First-principles data

Task: estimate the r2SCAN with HSE06 band edges result for a La-on-Al antisite defect in lanthanum aluminum oxide La4Al2O9 (P21/c, #14) (crystallographic site 4e, x/a = 0.15, y/b = 0.19, z/c = 0.62).
Answer: charge-state transition level (-3/-2) referenced to the VBM 5.56 eV and charge-state transition level (-3/-2) under the CBM 0.16 eV

Task: estimate the r2SCAN+rVV10 with HSE06 band edges result for interstitial Y in intermetallic Y3Au3Bi4 (I-43d, #220) (remark: further charges may be stable).
Answer: charge-state transition level (+2/+3) referenced to the VBM 0.60 eV and charge-state transition level (+2/+3) under the CBM 0.14 eV

Q: What does hybrid DFT (HSE06) give for a S vacancy in NaBS2 (R-3c, #167) (crystallographic site 18e, x/a = 0.24, y/b = 0, z/c = 0.25)?
A: The charge-state transition level (+1/+2) referenced to the VBM is 0.30 eV, the charge-state transition level (+1/+2) under the CBM is 3.19 eV, the charge-state transition level (0/+1) referenced to the VBM is 1.78 eV and the charge-state transition level (0/+1) under the CBM is 1.71 eV.

Task: estimate the hybrid DFT (HSE06) result for an In-on-Ga antisite defect in a-InGaZnO (atomic ratio In:Ga:Zn:O = 14.3:14.3:14.3:57.1) (avg. over sites) (remark: this method failed its lab check; a learned potential made the glass).
Answer: charge-state transition level (0/+1) referenced to the VBM 0.43 eV and charge-state transition level (0/+1) under the CBM 2.26 eV

Task: estimate the DD-RSH-CAM result for interstitial H in KNbS2 (P63/mmc) (remark: further charges may be stable).
Answer: charge-state transition level (-1/+1) referenced to the VBM 0.95 eV and charge-state transition level (-1/+1) under the CBM 0.41 eV

Q: What does hybrid DFT (HSE06) give for F on O's site in SrGeTeO6 (P312)?
A: The charge-state transition level (0/+1) referenced to the VBM is 3.87 eV, the charge-state transition level (0/+1) under the CBM is 1.26 eV, the charge-state transition level (-1/0) referenced to the VBM is 3.87 eV and the charge-state transition level (-1/0) under the CBM is 1.26 eV.

Q: What does hybrid DFT (HSE06) give for O vacancy in VOF3 (P21/c) (remark: further charges may be stable)?
A: The charge-state transition level (+1/+2) referenced to the VBM is 0.55 eV, the charge-state transition level (+1/+2) under the CBM is 4.85 eV, the charge-state transition level (0/+1) referenced to the VBM is 3.36 eV and the charge-state transition level (0/+1) under the CBM is 2.04 eV.

Task: estimate the r2SCAN with HSE06 band edges result for interstitial H in LiCl·H2O (Cmcm, #63).
Answer: charge-state transition level (-1/+1) referenced to the VBM 3.71 eV and charge-state transition level (-1/+1) under the CBM 3.23 eV

Task: estimate the r2SCAN with HSE06 band edges result for interstitial O in K2Ge(IO3)6 (R-3).
Answer: charge-state transition level (-1/0) referenced to the VBM 2.22 eV, charge-state transition level (-1/0) under the CBM 2.31 eV, charge-state transition level (-2/-1) referenced to the VBM 2.39 eV and charge-state transition level (-2/-1) under the CBM 2.14 eV

Task: estimate the r2SCAN+rVV10 with HSE06 band edges result for Pm on Zn's site in Zn3BeTe4 (I-42m) (site 2a at 0 0 0) (remark: 4f levels left out).
Answer: charge-state transition level (0/+1) referenced to the VBM 1.90 eV, charge-state transition level (0/+1) under the CBM 0.89 eV, charge-state transition level (-1/0) referenced to the VBM 2.21 eV, charge-state transition level (-1/0) under the CBM 0.58 eV, charge-state transition level (-2/-1) referenced to the VBM 2.69 eV and charge-state transition level (-2/-1) under the CBM 0.09 eV

Task: estimate the hybrid DFT (HSE06) result for a defect pair of N substituting for O and an O vacancy in cubic Y2O3 (Ia-3, #206).
Answer: charge-state transition level (+2/+4) referenced to the VBM 1.44 eV, charge-state transition level (+2/+4) under the CBM 4.22 eV, charge-state transition level (+1/+2) referenced to the VBM 1.68 eV, charge-state transition level (+1/+2) under the CBM 3.98 eV, charge-state transition level (0/+1) referenced to the VBM 3.53 eV and charge-state transition level (0/+1) under the CBM 2.13 eV

Q: What does r2SCAN with HSE06 band edges give for F substituting for S in Cu2CdSnSe2S2 (Fmm2, #42) (remark: further charges may be stable)?
A: The charge-state transition level (-1/+1) referenced to the VBM is 0.81 eV and the charge-state transition level (-1/+1) under the CBM is 0.05 eV.

Q: What does r2SCAN with HSE06 band edges give for O vacancy in K2Pb(OH)6 (R-3) (remark: further charges may be stable)?
A: The charge-state transition level (+1/+2) referenced to the VBM is 2.13 eV, the charge-state transition level (+1/+2) under the CBM is 1.67 eV, the charge-state transition level (0/+1) referenced to the VBM is 3.37 eV and the charge-state transition level (0/+1) under the CBM is 0.42 eV.

Task: estimate the hybrid DFT (HSE06) result for a Hf-on-Ba antisite defect in barium hafnium oxide Ba2Hf3O8 (C2/m, #12).
Answer: charge-state transition level (+1/+2) referenced to the VBM 4.85 eV, charge-state transition level (+1/+2) under the CBM 0.86 eV, charge-state transition level (0/+1) referenced to the VBM 4.90 eV and charge-state transition level (0/+1) under the CBM 0.81 eV

Task: estimate the hybrid DFT (HSE06) result for Pr substituting for Sr in strontium gallium aluminum selenide Sr2GaAlSe5 (Cmc21, #36) (4a site at (0, 0.12, 0.38)) (remark: 4f levels left out).
Answer: charge-state transition level (0/+1) referenced to the VBM 2.24 eV and charge-state transition level (0/+1) under the CBM 0.03 eV

Task: estimate the DD-RSH-CAM result for Al substituting for Si in ordered Ge0.75Si0.25O2 (P3221, #154) (remark: further charges may be stable).
Answer: charge-state transition level (-1/0) referenced to the VBM 3.49 eV and charge-state transition level (-1/0) under the CBM 5.60 eV

Task: estimate the r2SCAN+rVV10 with HSE06 band edges result for N substituting for Te in Cu2CdSnTe2S2 (Fmm2, #42).
Answer: charge-state transition level (-1/0) referenced to the VBM 0.03 eV and charge-state transition level (-1/0) under the CBM 0.53 eV

Q: What does PBE0 give for Al on Hf's site next to Lu on Hf's site in monoclinic HfO2 (P21/c) (remark: the host may rearrange around Al_Hf–Lu_Hf(0))?
A: The charge-state transition level (-2/0) referenced to the VBM is 1.66 eV.

Q: What does hybrid DFT (HSE06) give for Li substituting for Si in a-Si3N4 (avg. over sites) (remark: this method failed its lab check in oxides; a learned potential made the glass)?
A: The charge-state transition level (-2/-1) referenced to the VBM is 2.34 eV, the charge-state transition level (-2/-1) under the CBM is 1.87 eV, the charge-state transition level (-3/-2) referenced to the VBM is 2.40 eV, the charge-state transition level (-3/-2) under the CBM is 1.81 eV, the charge-state transition level (-3/-1) referenced to the VBM is 2.37 eV and the charge-state transition level (-3/-1) under the CBM is 1.84 eV.

Task: estimate the hybrid DFT (HSE06) result for a defect pair of Al substituting for Si and F substituting for O in ZrSiO4 (I41/amd, #141).
Answer: charge-state transition level (0/+1) referenced to the VBM 0.20 eV, charge-state transition level (0/+1) under the CBM 6.26 eV, charge-state transition level (-1/0) referenced to the VBM 6.11 eV and charge-state transition level (-1/0) under the CBM 0.34 eV

Task: estimate the hybrid DFT (HSE06) result for La vacancy in La3CuGeSe7 (P63).
Answer: charge-state transition level (-2/+1) referenced to the VBM 0.61 eV, charge-state transition level (-2/+1) under the CBM 1.54 eV, charge-state transition level (-3/-2) referenced to the VBM 0.91 eV and charge-state transition level (-3/-2) under the CBM 1.24 eV

Q: What does r2SCAN with HSE06 band edges give for a Li vacancy in lithium strontium phosphide Li4SrP2 (R-3m, #166) (direct coordinates 0 0 0.43, Wyckoff symbol 6c)?
A: The charge-state transition level (-1/0) referenced to the VBM is 0.04 eV and the charge-state transition level (-1/0) under the CBM is 1.61 eV.

Task: estimate the hybrid DFT (HSE06) result for a F vacancy in scheelite-type CaZnF4.
Answer: charge-state transition level (-1/+1) referenced to the VBM 5.97 eV and charge-state transition level (-1/+1) under the CBM 1.78 eV

Q: What does hybrid DFT (HSE06) give for Al substituting for Hf in barium hafnium nitride BaHfN2 (P4/nmm, #129)?
A: The charge-state transition level (-1/0) referenced to the VBM is 0.66 eV and the charge-state transition level (-1/0) under the CBM is 1.63 eV.

Q: What does r2SCAN with HSE06 band edges give for Nb substituting for Hf in Hf2ON2 (P1, #1) (1a site at (0.51, 0.0, 0.49))?
A: The charge-state transition level (0/+1) referenced to the VBM is 2.50 eV.

Q: What does hybrid DFT (HSE06) give for Zr substituting for Pr in Rb3Pr3P4S16 (P-1, #2) (lattice site 2i, frac. coords [0.27, 0.98, 0.53]) (remark: 4f levels left out)?
A: The charge-state transition level (0/+1) referenced to the VBM is 2.11 eV and the charge-state transition level (0/+1) under the CBM is 1.16 eV.

Task: estimate the hybrid DFT (HSE06) result for a Se vacancy in Hg2CdTe2Se (Cmc21, #36) (remark: further charges may be stable).
Answer: charge-state transition level (+1/+2) referenced to the VBM 0.47 eV, charge-state transition level (+1/+2) under the CBM 0.01 eV, charge-state transition level (0/+1) referenced to the VBM 0.48 eV and charge-state transition level (0/+1) under the CBM 0.00 eV

Task: estimate the DD-RSH-CAM result for Nb substituting for Ti in zirconium titanium oxide Zr5Ti7O24 (Pc, #7) (2a site at (0.35, 0.08, 0.75)) (remark: further charges may be stable).
Answer: charge-state transition level (0/+1) referenced to the VBM 4.16 eV

Task: estimate the DD-RSH-CAM result for C on P's site in HgGa4P4Se (R3m) (site 3a at 0 0 0.84).
Answer: charge-state transition level (-1/0) referenced to the VBM 0.05 eV and charge-state transition level (-1/0) under the CBM 1.70 eV

Task: estimate the hybrid DFT (HSE06) result for a Zn-on-Sr antisite defect in strontium zinc platinum oxide Sr3ZnPtO6 (R-3c, #167).
Answer: charge-state transition level (0/+1) referenced to the VBM 0.33 eV and charge-state transition level (0/+1) under the CBM 4.06 eV

Task: estimate the DD-RSH-CAM result for interstitial H in ordered Ga0.5Al0.5N (P3m1, #156).
Answer: charge-state transition level (-1/+1) referenced to the VBM 3.33 eV and charge-state transition level (-1/+1) under the CBM 1.54 eV

Q: What does hybrid DFT (HSE06) give for interstitial C in a-SrTiO (atomic ratio Sr:Ti:O = 20:20:60) (avg. over sites) (remark: this method failed its lab check; a learned potential made the glass)?
A: The charge-state transition level (-2/+2) referenced to the VBM is 3.71 eV and the charge-state transition level (-2/+2) under the CBM is 1.09 eV.